Calculated properties

DFT-r2SCAN gives tetragonal GaInSc2 in P4/mmm, no. 123 a number of electrons in occupied 3d states per Sc atom of 1.9, a band center ε_3d − EF of occupied Sc states of -1.65 eV, a number of electrons in occupied 5s states per In atom of 1.1, a band center ε_5s − EF of occupied In states of -5.98 eV, a number of electrons in occupied 5p states per In atom of 2.4 and a band center ε_5p − EF of occupied In states of -2.68 eV.

DFT-r2SCAN gives trigonal PmCs3Sb2O6 in P-3m1, no. 164 a number of electrons in occupied 5p states per Sb atom of 1.8, a VBM-referenced center of mass of the occupied Sb 5p partial DOS of -2.97 eV, a number of electrons in occupied 2p states per O atom of 5.1 and a VBM-referenced center of mass of the occupied O 2p partial DOS of -1.98 eV.

DFT-r2SCAN gives orthorhombic Ga6Fe6Er in Immm, no. 71 a number of electrons in occupied 5d states per Er atom of 2.5, a band center ε_5d − EF of occupied Er states of -2.85 eV, a number of electrons in occupied 3d states per Fe atom of 6.8, a band center ε_3d − EF of occupied Fe states of -2.48 eV, a number of electrons in occupied 4s states per Ga atom of 1.2 and a band center ε_4s − EF of occupied Ga states of -6.67 eV.

DFT-r2SCAN gives tetragonal K4Nb8SiO34P4 in P-4m2, no. 115 a number of electrons in occupied 3p states per K atom of 6.0, a VBM-referenced center of mass of the occupied K 3p partial DOS of -11.57 eV, a number of electrons in occupied 4d states per Nb atom of 2.5, a VBM-referenced center of mass of the occupied Nb 4d partial DOS of -4.04 eV, a number of electrons in occupied 3p states per Si atom of 0.9 and a VBM-referenced center of mass of the occupied Si 3p partial DOS of -3.67 eV.

r2SCAN+rVV10 gives monoclinic SnHgAg2TeSe3 in Cm, no. 8 a number of electrons in occupied 4d states per Ag atom of 9.8, a band center ε_4d − EF of occupied Ag states of -3.74 eV, a number of electrons in occupied 5d states per Hg atom of 10, a band center ε_5d − EF of occupied Hg states of -7.07 eV, a number of electrons in occupied 5s states per Sn atom of 1.3 and a band center ε_5s − EF of occupied Sn states of -8.47 eV.

DFT-r2SCAN gives monoclinic Ra4CmIr3O12 in C2/m, no. 12 a Cm 6d orbital occupancy per atom of 1.5, a Cm 6d band centre vs. EF (occupied states) of -4.21 eV, a Cm 5f orbital occupancy per atom of 7.1, a Cm 5f band centre vs. EF (occupied states) of -1.71 eV, a number of electrons in occupied 5d states per Ir atom of 6.6 and a band center ε_5d − EF of occupied Ir states of -4.19 eV.

DFT-r2SCAN predicts that tetragonal IrBi2O6 in P4_2/mnm, no. 136 has a number of electrons in occupied 2p states per O atom of 4.9 and a band center ε_2p − EF of occupied O states of -3.85 eV.

DFT-r2SCAN predicts that monoclinic Ga4Au2Ca3 in C2/m, no. 12 has a number of electrons in occupied 5d states per Au atom of 9.7, a band center ε_5d − EF of occupied Au states of -4.80 eV, a number of electrons in occupied 4s states per Ga atom of 1.3, a band center ε_4s − EF of occupied Ga states of -6.24 eV, a number of electrons in occupied 4p states per Ga atom of 2.7 and a band center ε_4p − EF of occupied Ga states of -2.35 eV.

DFT-r2SCAN predicts that orthorhombic Ga4Pt4Sr3 in Immm, no. 71 has a number of electrons in occupied 5d states per Pt atom of 9.2, a band center ε_5d − EF of occupied Pt states of -3.32 eV, a number of electrons in occupied 4s states per Ga atom of 1.4, a band center ε_4s − EF of occupied Ga states of -6.51 eV, a number of electrons in occupied 4p states per Ga atom of 2.3 and a band center ε_4p − EF of occupied Ga states of -2.97 eV.

r2SCAN+rVV10 predicts that tetragonal Ba8P4OF2 in I4/mmm, no. 139 has a number of electrons in occupied 2p states per F atom of 5.6 and a VBM-referenced center of mass of the occupied F 2p partial DOS of -6.70 eV.

DFT-r2SCAN gives tetragonal Rh4La2Ge3P in P-4m2, no. 115 a number of electrons in occupied 5d states per La atom of 2.1, a band center ε_5d − EF of occupied La states of -2.84 eV, a number of electrons in occupied 4f states per La atom of 0.2, a band center ε_4f − EF of occupied La states of -1.97 eV, a number of electrons in occupied 4d states per Rh atom of 8.3 and a band center ε_4d − EF of occupied Rh states of -2.88 eV.

DFT-r2SCAN predicts that monoclinic CrAcO4Cl in C2/m, no. 12 has a number of electrons in occupied 3d states per Cr atom of 3.8, a VBM-referenced center of mass of the occupied Cr 3d partial DOS of -4.35 eV, a number of electrons in occupied 6d states per Ac atom of 1.0, a VBM-referenced center of mass of the occupied Ac 6d partial DOS of -2.87 eV, a number of electrons in occupied 5f states per Ac atom of 0.4 and a VBM-referenced center of mass of the occupied Ac 5f partial DOS of -2.19 eV.